Tl$_{2}$PbNiO$_{6}$ (C2); r2SCAN+U; field gradient Vzz (Tl) -27.5 ×10²¹ V/m²; field gradient's asymmetry (Tl) 0.25; field gradient Vzz (Pb) 13.9 ×10²¹ V/m²; field gradient's asymmetry (Pb) 0.49; field gradient Vzz (Ni) 8.17 ×10²¹ V/m²; field gradient's asymmetry (Ni) 0.05
LaNb$_{2}$Co$_{9}$ (R-3m); r²SCAN; electrons per atom (filled shells, La 5d) 2.8; band centre from the Fermi level (filled shells, La 5d) -2.98 eV; electrons per atom (filled shells, La 4f) 0.3; band centre from the Fermi level (filled shells, La 4f) -2.08 eV; electrons per atom (filled shells, Nb 4d) 4.4; band centre from the Fermi level (filled shells, Nb 4d) -2.32 eV
YNb$_{2}$Pd$_{9}$ (P4/mmm); r²SCAN; net magnetic moment 0.10 μB/atom
hilgardite-type Pb$_{2}$B$_{5}$O$_{9}$I; r²SCAN; mean Bader charge (Pb) 1.40 e; mean Bader charge (B) 2.43 e; mean Bader charge (O) -1.61 e; mean Bader charge (I) -0.48 e
Ag$_{2}$Ga$_{2}$Te$_{3}$S (11-1) (C2), top layer Ag, then Te, from the bulk band edges; HSE; surface ionization energy 5.56 eV
PdF$_{3}$ (R-3c), neutral Pd vacancy, supercell of 32 atoms, under palladium-rich conditions; TPSS (remark: doubtful: it includes the strain energy of another functional's geometry); formation energy 3.31 eV
Tl$_{2}$ReI$_{2}$Cl$_{4}$ (C2/m); r2SCAN+rVV10; mean Bader charge (Tl) 0.73 e; mean Bader charge (Re) 1.56 e; mean Bader charge (I) -0.34 e; mean Bader charge (Cl) -0.58 e
Ti$_{4}$TaIr (100) (P4/mmm); r²SCAN; work function 3.34 eV
I4/mmm Sr2ZnN2(110) on P-3m1 CaZn2P2(0001); r2SCAN+rVV10 with HSE06 band edges; valence offset (film less substrate) -1.24 eV; conduction offset (film less substrate) -1.12 eV
Pr5CuBi3 (P63/mcm); r2SCAN+rVV10; quadrupole coupling size (Bi) 107 MHz; highest NQR line (Bi) 16.6 MHz
GeSi$_{3}$C$_{6}$ (Cm), under 5 GPa pressure; HSE; computed band gap 0.00 eV
ZrSn$_{2}$Se$_{4}$ (Pbam), at T = 300 K; r2SCAN+rVV10; cubic forces at classical thermal displacements percent of harmonic 20; four phonon percent of heat carrying phonons scattering 13; tunnelling percent of conductivity 8
CH$_{3}$OSCl (P2$_{1}$/c); r2SCAN+rVV10; mean electron effective mass 0.76 m_e
Ta$_{2}$NiTeSe$_{4}$ (Cmcm); r2SCAN+rVV10; volume 23.1 Å³/atom
C$_{12}$H$_{20}$N$_{2}$O$_{5}$ (P-1); r2SCAN+rVV10; energy above hull 154 meV/atom; cohesive energy 4.55 eV/atom; density 1.49 g/cm³
Mn$_{3}$Co/amorphous SiO$_{2}$ gate stack; r2SCAN with HSE06 band edges (remark: a learned potential made the glass; doubtful); hole barrier 4.932 eV
C$_{13}$HF$_{9}$N$_{2}$ (P-1); r2SCAN+rVV10; volume 11.1 Å³/atom
AgCuS (Cmcm), negative charge carriers (e⁻); HSE06 with spin–orbit coupling; Seebeck coefficient at 300 K (doping 1e+18 per cm³) -458 μV/K; Seebeck coefficient at 300 K (doping 1e+19 per cm³) -262 μV/K; Seebeck coefficient at 300 K (doping 1e+20 per cm³) -113 μV/K; Seebeck coefficient at 300 K (doping 1e+21 per cm³) -54 μV/K
Y$_{4}$AlSn$_{3}$ (Pmm2); r²SCAN; electrons per atom (filled shells, Sn 5p) 3.0; band centre from the Fermi level (filled shells, Sn 5p) -2.52 eV
SrPb$_{2}$PuO$_{6}$ (C2/m); r²SCAN; effective density of valence states at 300 K 1.9e+20 per cm³; distance to the next valence band of its spin 0.59 eV; distance to the valence top of the other spin 0.76 eV
BaSrRu2Ge2 (P4mm); r²SCAN; states at the Fermi level per eV per atom of its element (Ba 5d) 0.55; states at the Fermi level per eV per atom of its element (Sr 4d) 0.23; states at the Fermi level per eV per atom of its element (Ru 4d) 0.40; states at the Fermi level per eV per atom of its element (Ge 4s) 0.015; states at the Fermi level per eV per atom of its element (Ge 4p) 0.19
Gd2Si2O7 (C2/m); HSE12; net magnetic moment 1.27 μB/atom
LiAgAl$_{2}$S$_{4}$ (I-42m); GGA-PBEsol; static dielectric constant 7.6
CrRhIr$_{6}$ (P4/mmm); r²SCAN; largest spin moment within a sphere 2.34 μB
LaMgSiH (P4/nmm); r²SCAN; colour CIELAB (L*) 77; colour CIELAB (a*) 2; colour CIELAB (b*) -3; colour CIELAB (C*) 3
CrP$_{4}$ (C2/c), neutral P vacancy, at (0.23, 0.27, 0.81), Wyckoff 8f, μ_P at the P-rich limit; r²SCAN; unrelaxed formation energy 2.50 eV; change of net moment 3 μB
α-ThSi2-type LaGe2 (I41/amd); GGA-PBEsol; phonon-limited resistivity at 300 K 36.2 μΩ cm; vs measured: LaGe2 (phase not stated): resistivity 87 μΩ cm (298 K)
NiCoFeF$_{6}$ (P4$_{2}$nm); r2SCAN+U; rms displacement at 298 K (Ni, c) 0.072 Å; rms displacement at 298 K (Ni, perpendicular to c) 0.079 Å; rms displacement at 298 K (Co, c) 0.072 Å; rms displacement at 298 K (Co, perpendicular to c) 0.082 Å; rms displacement at 298 K (Fe, c) 0.074 Å; rms displacement at 298 K (Fe, perpendicular to c) 0.083 Å
GdOsRhSi$_{2}$ (I-4m2); HSE; computed band gap 0.00 eV
Zr$_{2}$SiAs$_{3}$ (P-4m2); r²SCAN; permittivity at 633 nm (ε1) 9.4; permittivity at 633 nm (ε2) 19
jeppeite (K$_{2}$Ti$_{6}$O$_{13}$), at T = 300 K; r²SCAN; lattice thermal conductivity (a) 2.7 W/(m K); lattice thermal conductivity (b) 5.5 W/(m K); lattice thermal conductivity (c) 4.1 W/(m K); vs measured: thermal conductivity 3.52 W/(m K) (ceramic, 300 K, 2.2% porosity)
CaMg$_{3}$Ag$_{2}$ (P6/mmm); r²SCAN; absorption of a small sphere in water (400 to 700 nm) 26 μm²/μm³; absorption of a small sphere in water (700 to 1350 nm) 2.6 μm²/μm³